First-principles data

Crystal & Space group & Functional & Result \\
\hline
tetragonal MoMn$_3$Pt$_{12}$ & P4/mmm, #123 & r2SCAN & energy above hull 8 meV/atom; cohesive energy 5.68 eV/atom; states at Fermi level 0.74 per eV per atom; unenhanced Sommerfeld coefficient 28.0 mJ/(mol K²); density 17.94 g/cm³; formation energy with spin-orbit coupling -0.439 eV/atom \\
orthorhombic La$_3$Al$_4$ & Immm, #71 & r2SCAN & energy above hull 49 meV/atom; cohesive energy 4.19 eV/atom; states at Fermi level 0.61 per eV per atom; unenhanced Sommerfeld coefficient 10.01 mJ/(mol K²); density 4.41 g/cm³ \\
orthorhombic Hf$_3$S & Cmcm, #63 & r2SCAN & energy above hull 95 meV/atom; cohesive energy 6.29 eV/atom; states at Fermi level 0.60 per eV per atom; unenhanced Sommerfeld coefficient 5.68 mJ/(mol K²); density 12.51 g/cm³; formation energy with spin-orbit coupling -0.783 eV/atom \\
orthorhombic Mg$_2$Au$_3$Al$_5$ & Cmc2$_1$, #36 & r2SCAN & energy above hull 75 meV/atom; cohesive energy 3.55 eV/atom; states at Fermi level 0.25 per eV per atom; unenhanced Sommerfeld coefficient 5.9 mJ/(mol K²); density 7.20 g/cm³; formation energy with spin-orbit coupling -0.417 eV/atom \\
SrCu2AlS4 & I-42m & r2SCAN & energy above hull 54 meV/atom; cohesive energy 4.25 eV/atom; states at Fermi level 0.34 per eV per atom; unenhanced Sommerfeld coefficient 6.48 mJ/(mol K²); density 3.89 g/cm³ \\
hexagonal Hf$_4$ZnGeC$_2$ & P$\bar{6}$m2, #187 & r2SCAN & energy above hull 90 meV/atom; cohesive energy 6.51 eV/atom; states at Fermi level 0.37 per eV per atom; unenhanced Sommerfeld coefficient 7.04 mJ/(mol K²); density 11.32 g/cm³; formation energy with spin-orbit coupling -0.757 eV/atom \\
Mg2Rh5B2P & P4/mbm & r2SCAN & energy above hull 0.0 meV/atom; cohesive energy 5.31 eV/atom; states at Fermi level 0.41 per eV per atom; unenhanced Sommerfeld coefficient 9.8 mJ/(mol K²); density 8.27 g/cm³ \\
orthorhombic EuGe & Cmcm, #63 & r2SCAN & energy above hull 0.0 meV/atom; cohesive energy 3.84 eV/atom; states at Fermi level 0.76 per eV per atom; unenhanced Sommerfeld coefficient 3.58 mJ/(mol K²); density 7.13 g/cm³ \\